First-principles data

## 1T-NiTe2 in P-3m1
DFT (r2SCAN) results
volume of the conventional unit cell (Z = 1): 70.17 Å³

## La2PdCuZn4 in Amm2
r2SCAN+SOC results
cell volume V: 311.5 Å³
number of formula units Z: 2

## Rb4Ge(P2S6)2 in C2/c
AM05 results
conventional cell volume: 2559 Å³
number of formula units Z: 4
volume per atom: 30.46 Å³

## Zn2SiO4 in Fd-3m
RPBE results
unit cell volume: 575.3 Å³
number of formula units Z: 8

## Ga5P2Sb3 in R3m
PBE0-1/3 results
unit cell volume (hexagonal axes): 751.7 Å³
number of formula units Z: 3

## Rh3Mn2Li in P4/mmm
DFT (PBEsol) results
volume of the unit cell: 75.89 Å³
number of atoms in the cell: 6

## VIn3O4 in P63
r2SCAN+U results
cell volume V (Z = 2): 322.4 Å³

## FeZr6Te2 in P-62m
LAK results
unit cell volume (Z = 1): 197.6 Å³